DFT results

monoclinic La3Y2Rh2 (C2/m, No. 12) by DFT (r2SCAN) -> La 5d orbital occupancy per atom 2.3, occupied La 5d band center relative to the Fermi level -1.75 eV, La 4f orbital occupancy per atom 0.2, occupied La 4f band center relative to the Fermi level -1.80 eV, Y 4d orbital occupancy per atom 1.8, occupied Y 4d band center relative to the Fermi level -1.54 eV
cubic NaCaTlSi (F-43m, No. 216) by RPA@r2SCAN -> formation enthalpy -0.10 eV/atom
orthorhombic Sc3Cu (Pnma, No. 62) by DFT (r2SCAN) -> total magnetic moment per atom 0.00 μB/atom
monoclinic GaAl2As3 (Cc, No. 9) by HSE06 + SOC -> intrinsic electrical conductivity divided by the relaxation time at 900 K 4e-05 ×10¹⁸ per Ω m s